Calculated properties

Mg$_2$Hg$_2$Te$_3$Se in C2 by r2SCAN+rVV10 => enthalpy of formation -0.64 eV/atom
Ba$_2$CoPtN in P4/mmm by r²SCAN => enthalpy of formation -0.61 eV/atom
Sr$_2$ThIr$_8$PbGe$_6$Si$_2$ in P4/mmm by r²SCAN => enthalpy of formation -0.67 eV/atom
Gd2Cu(SeO3)4 in P21/c by r2SCAN+U => enthalpy of formation -1.78 eV/atom
Sb3Al2PAs4 in R3m by PET-MAD-S 1.6 (machine-learned potential) => enthalpy of formation -0.06 eV/atom
Fe$_7$Ge in Im$\bar{3}$m by r²SCAN => enthalpy of formation -0.05 eV/atom
BeGeSb2 in I-42d by MS-B86bl (remark: doubtful: it includes the strain energy of another functional's geometry) => enthalpy of formation 0.04 eV/atom
Al6PSb5 in Pmm2 by PET-OMat-S (machine-learned potential) => enthalpy of formation -0.20 eV/atom
BaCeBr$_6$ in Cc by r2SCAN+rVV10 => enthalpy of formation -2.00 eV/atom
Ag$_2$MgGeO$_4$ in Pc by r2SCAN+rVV10 => enthalpy of formation -1.51 eV/atom
Sr$_2$MnNpSe$_5$ in Cmc2$_1$ by r2SCAN+rVV10 => enthalpy of formation -1.79 eV/atom
Ti$_2$MoAu in Fm$\bar{3}$m by HSE06 => enthalpy of formation -0.25 eV/atom
Be$_2$Al$_8$SiO$_{16}$ in R3m by r²SCAN => enthalpy of formation -3.16 eV/atom
CdAt$_2$ in P4$_2$/nmc by r2SCAN+D4+SOC => enthalpy of formation -0.42 eV/atom
Ca$_2$IrRhZn$_4$ in Amm2 by PBEsol => enthalpy of formation -0.34 eV/atom
Hf$_3$TiRh$_4$Si$_4$ in Cm by HSE06 (remark: doubtful: it includes the strain energy of another functional's geometry) => enthalpy of formation -1.21 eV/atom
MoPd$_3$ in I4/mmm by r2SCAN-L (remark: doubtful: it includes the strain energy of another functional's geometry) => enthalpy of formation 0.00 eV/atom
MgMnRh$_4$Al$_2$ in P4/mmm by r²SCAN => enthalpy of formation -0.88 eV/atom
SrPtO$_3$ in R$\bar{3}$ by SevenNet-0 (machine-learned potential) => enthalpy of formation -1.51 eV/atom
CoCN$_2$ in P6$_3$/mmc by HSE06 (remark: doubtful: a missing or small moment may come from starting with too little spin, or none) => enthalpy of formation 0.29 eV/atom
NaCaMnO$_4$ in Cmcm by r2SCAN+U => enthalpy of formation -2.19 eV/atom
Hf2Zr13 in P-1 by r²SCAN => enthalpy of formation 0.02 eV/atom
Zn$_2$GeSiAs$_4$ in I$\bar{4}$ by optB88-vdW => enthalpy of formation -0.17 eV/atom
CaMnB$_2$O$_5$ in P2$_1$/c by r2SCAN+U => enthalpy of formation -2.79 eV/atom